Computed values

- Sr2AgIn2 (Amm2): r2SCAN (ρλ)_max (worst transport axis) 40.7 ×10⁻¹⁶ Ω m²
- SrMn2Ge (#129): r2SCAN formation energy -0.39 eV/atom
- ScGeTe4 (Cmc21): HSE06+D3 mass density 6.44 g/cm^3, ΔE vs. competing phases 48 meV per atom
- Lu3O4Br (#123): r2SCAN (remark: doubtful: the cell is unstable against strain in DFT) Voigt–Reuss–Hill shear modulus 26.52 GPa, VRH Young's modulus 70.21 GPa, elastic modulus C11 199.0 GPa, elastic modulus C12 69.97 GPa, elastic modulus C13 13.21 GPa, elastic modulus C33 83.50 GPa